Computed values

In3N2P in I-4m2 | HSE06 | computed electronic band gap: 0.00 eV